Calculated properties

## tetragonal VZrAs [I4/mmm, No. 139]
r²SCAN results
nearest-neighbour bond length d(V–As): 2.61 Å
nearest-neighbour bond length d(Zr–As): 2.75 Å

## orthorhombic CoFeY [Imma, No. 74]
r²SCAN results
nearest-neighbour bond length d(Fe–Co): 2.56 Å
nearest-neighbour bond length d(Y–Co): 2.92 Å

## orthorhombic CuLaO₃ [Ama2, No. 40]
r²SCAN results
nearest-neighbour bond length d(Cu–O): 1.81 Å
nearest-neighbour bond length d(La–O): 2.45 Å

## tetragonal In₁₂ScLa₃ [P4/mmm, No. 123]
r²SCAN results
first-neighbor distance r(In–In): 3.18 Å
nearest-neighbour bond length d(Sc–In): 3.18 Å
nearest-neighbour bond length d(La–In): 3.34 Å

## Fe7Co [R-3m]
r²SCAN results
nearest-neighbour bond length d(Fe–Co): 2.44 Å
first-neighbor distance r(Fe–Fe): 2.45 Å

## rhombohedral ZnAuAg₂Ca₄ [R-3m, No. 166]
r²SCAN results
nearest-neighbour bond length d(Ca–Au): 3.11 Å
nearest-neighbour bond length d(Ca–Ag): 3.12 Å
nearest-neighbour bond length d(Ca–Zn): 3.18 Å

## tetragonal Pt₃CoY₂Ge₄ [P-4m2, No. 115]
r²SCAN results
nearest-neighbour bond length d(Pt–Ge): 2.45 Å
nearest-neighbour bond length d(Co–Ge): 2.46 Å
nearest-neighbour bond length d(Y–Ge): 3.17 Å

## tetragonal GaFe₁₄Si [P4/mmm, No. 123]
r²SCAN results
first-neighbor distance r(Fe–Fe): 2.47 Å
nearest-neighbour bond length d(Fe–Ga): 2.48 Å
nearest-neighbour bond length d(Fe–Si): 2.48 Å

## tetragonal AuRh₂Pu [P4/mmm, No. 123]
r²SCAN results
nearest-neighbour bond length d(Pu–Rh): 2.87 Å
nearest-neighbour bond length d(Rh–Au): 2.87 Å

## monoclinic SrTeO₃ [C2, No. 5]
r²SCAN results
nearest-neighbour bond length d(Te–O): 1.84 Å
nearest-neighbour bond length d(Sr–O): 2.43 Å

## monoclinic InAg₂Se₃ [Cc, No. 9]
r2SCAN+rVV10 results
nearest-neighbour bond length d(Ag–Se): 2.56 Å
nearest-neighbour bond length d(In–Se): 2.58 Å

## rhombohedral K₂GePoO₆ [R3, No. 146]
r²SCAN results
nearest-neighbour bond length d(Ge–O): 1.91 Å
nearest-neighbour bond length d(Po–O): 2.05 Å
nearest-neighbour bond length d(K–O): 2.58 Å